Task: estimate the r2SCAN+U+rVV10 shifted to the HSE06 gap result for ScCoCl₆ (C2).
Answer: absorption threshold for vertical transitions at α = 1 μm⁻¹ 3.60 eV, calculated offset of the absorption onset above the band gap 0.18 eV, absorption threshold for vertical transitions at α = 10 μm⁻¹ 3.70 eV, α_dir(589 nm) 0.00 per μm and ideal solar cell efficiency η (thickness L = 0.5 μm, direct absorption) 0.8 %

Q: What does r2SCAN+U shifted to the HSE06 gap give for CoFe₃Cr₂P₆O₂₄ (R3)?
A: The absorption threshold for vertical transitions at α = 1 μm⁻¹ is 3.00 eV, the calculated offset of the absorption onset above the band gap is 0.00 eV, the absorption threshold for vertical transitions at α = 10 μm⁻¹ is 3.09 eV, the α_dir(589 nm) is 0.00 per μm and the ideal solar cell efficiency η (thickness L = 0.5 μm, direct absorption) is 4.6 %.

Task: estimate the r2SCAN+rVV10 shifted to the HSE06 gap result for SbBO3 (P-1).
Answer: absorption threshold for vertical transitions at α = 1 μm⁻¹ 4.24 eV, calculated offset of the absorption onset above the band gap 0.28 eV, absorption threshold for vertical transitions at α = 10 μm⁻¹ 4.61 eV, α_dir(589 nm) 0.00 per μm and ideal solar cell efficiency η (thickness L = 0.5 μm, direct absorption) 0.0 %

Task: estimate the r2SCAN+rVV10 shifted to the HSE06 gap result for NaGaCl₄ (sodium tetrachlorogallate) (P2₁2₁2₁).
Answer: absorption threshold for vertical transitions at α = 1 μm⁻¹ 5.92 eV, calculated offset of the absorption onset above the band gap 0.03 eV, absorption threshold for vertical transitions at α = 10 μm⁻¹ 6.49 eV, α_dir(589 nm) 0.00 per μm and ideal solar cell efficiency η (thickness L = 0.5 μm, direct absorption) 0.0 %

Task: estimate the r2SCAN+U shifted to the HSE06 gap result for V₄OF₁₁ (P1).
Answer: absorption threshold for vertical transitions at α = 1 μm⁻¹ 2.95 eV, calculated offset of the absorption onset above the band gap 0.03 eV, absorption threshold for vertical transitions at α = 10 μm⁻¹ 3.17 eV, α_dir(589 nm) 0.00 per μm and ideal solar cell efficiency η (thickness L = 0.5 μm, direct absorption) 5.0 %

Task: estimate the r2SCAN shifted to the HSE06 gap result for Ho₃Se₄O₁₂F (P6₃mc) (remark: 4f levels left out).
Answer: absorption threshold for vertical transitions at α = 1 μm⁻¹ 5.83 eV, calculated offset of the absorption onset above the band gap 0.39 eV, absorption threshold for vertical transitions at α = 10 μm⁻¹ 5.98 eV, α_dir(589 nm) 0.00 per μm and ideal solar cell efficiency η (thickness L = 0.5 μm, direct absorption) 0.0 %

Q: What does r2SCAN+rVV10 shifted to the HSE06 gap give for NaCdInCl6 (P-31c)?
A: The absorption threshold for vertical transitions at α = 1 μm⁻¹ is 5.01 eV, the calculated offset of the absorption onset above the band gap is 0.10 eV, the absorption threshold for vertical transitions at α = 10 μm⁻¹ is 5.49 eV, the α_dir(589 nm) is 0.00 per μm and the ideal solar cell efficiency η (thickness L = 0.5 μm, direct absorption) is 0.0 %.

Task: estimate the r2SCAN+rVV10 shifted to the HSE06 gap result for C14H11EuN2O11 (P-1).
Answer: absorption threshold for vertical transitions at α = 1 μm⁻¹ 2.89 eV, calculated offset of the absorption onset above the band gap 0.02 eV, α_dir(589 nm) 0.00 per μm and ideal solar cell efficiency η (thickness L = 0.5 μm, direct absorption) 5.4 %